First-principles data

CaIr2Si2 (space group I4/mmm) / r2SCAN+rVV10 / magnetic moment per atom 0.00 μB per atom
tetragonal protactinium antimonide PaSb2 (space group P4/nmm) / r²SCAN / magnetic moment per atom 0.00 μB per atom